PET-OMat-S (machine-learned potential) predicts that Mn3Pt5 (P2/m) has a unit-cell volume (Z = 1) of 120.9 Å³. PET-OMat-S (machine-learned potential) predicts that Zr3CoNi2Zn3 (P-62m) has a unit-cell volume of 140.7 Å³, a number of atoms in the cell of 9 and a volume per atom of 15.64 Å³. PET-OMat-S (machine-learned potential) predicts that the Hf-Fe-Ir-Al compound HfFeIrAl (F-43m, cubic) has a unit-cell volume of 235.2 Å³, a number of formula units Z of 4 and a volume per atom of 14.70 Å³. MACE-MPA-0 (machine-learned potential) gives the Ti-Rh-Mn compound Ti3RhMn2 (P4/mmm, tetragonal) a unit-cell volume (Z = 1) of 82.34 Å³. r²SCAN0 gives KSb (potassium antimonide) (P2_1/c, monoclinic) a unit-cell volume (16 atoms) of 610.1 Å³ and a volume per atom of 38.13 Å³. DFT-LDA gives InAl2AsBi2 (Cm, monoclinic) a unit-cell volume of 352.6 Å³ and a number of atoms in the cell of 12. PET-OMat-S (machine-learned potential) gives the Ni-Ag-Cu compound Ni2AgCu (Fm-3m, cubic) a unit-cell volume (Z = 4) of 204.1 Å³. r2SCAN meta-GGA gives WMoB2 (Amm2) a unit-cell volume of 82.56 Å³ and a number of atoms in the cell of 8. DFT (PBEsol) predicts that La4SbSe2S (Imma, orthorhombic) has a unit-cell volume (32 atoms) of 902.5 Å³. r²SCAN+D3(BJ)-ATM predicts that SrCaAl4O8 (strontium calcium aluminum oxide) (F-43m, cubic) has a unit-cell volume of 622.0 Å³, a number of formula units Z of 4 and a volume per atom of 11.11 Å³. HSE06 hybrid DFT predicts that cesium chlorate (R3m, rhombohedral) has a unit-cell volume (hexagonal axes, Z = 3) of 313.9 Å³ and a volume per atom of 20.93 Å³. DFT (PBE) predicts that α-tin (Fd-3m, cubic) has a unit-cell volume (8 atoms) of 292.2 Å³ and a volume per atom of 36.52 Å³.